First-principles data

DFT-HSE06 gives Li3BiO(OH)4·2H2O [P-1] a calculated band gap of 5.52 eV.
DFT-HSE06 predicts that Mg30FeNbO32 [#123] has a calculated band gap of 2.13 eV.
DFT-HSE06 gives Rb2CuFe(CN)6 [I4/mmm] a calculated band gap of 3.65 eV.
LAK predicts that Ti6In2N [#123] has a calculated band gap of 0.00 eV.
r2SCAN+rVV10 predicts that Sc4AsS4 [#87] has a calculated band gap of 0.00 eV.
DFT-HSE06 predicts that PbBiPO6 [#149] (in the BaBiPO6 lattice) has a calculated band gap of 2.49 eV.
DFT-HSE06 predicts that K2NaBP2 [#12] has a calculated band gap of 2.54 eV.
DFT-HSE06 predicts that beta′-molybdenum(VI) oxide [#14] has a calculated band gap of 2.83 eV. Measurements on MoO3 (α) find a band gap of 3.0 eV (approximate, reported values vary from 2.7 to 3.2 eV).
DFT-r2SCAN predicts that LuO2 [#12] has a calculated band gap of 4.30 eV.
DFT-r2SCAN gives CaMgNiGe2 [#119] a calculated band gap of 0.00 eV.
DFT-PBEsol gives Y3AlSi5 [#109] a calculated band gap of 0.00 eV.
DFT-HSE06 predicts that RbIO2Cl2 [#63] has a calculated band gap of 4.51 eV.
DFT-r2SCAN predicts that Sr2PdGa3Ge4 [#115] has a calculated band gap of 0.00 eV.
HSE03 predicts that KCN5O2 [#9] has a calculated band gap of 4.05 eV.
r2SCAN+U predicts that MnInZrF7 [#63] has a calculated band gap of 4.34 eV.
DFT-r2SCAN gives Ti6MoCo5 [#71] a calculated band gap of 0.00 eV.